When tetragonal BiOCl (P4/nmm) is calculated with PBE0, the calculated band gap is 4.29 eV. Experiment gives it a band gap of 3.2 eV (approximate value).
When orthorhombic CuErBaSe$_{3}$ (Cmcm) is calculated with hybrid DFT (HSE06) (remark: 4f levels left out), the calculated band gap is 1.74 eV.
When rhombohedral IrNaF$_{6}$ (R-3m) is calculated with DFT (PBEsol), the calculated band gap is 0.00 eV.
We ran hybrid DFT (HSE06) on the (100) orthorhombic YAsO surface (Imm2) (7.8 Å thick film) and found that its calculated band gap is 0.00 eV.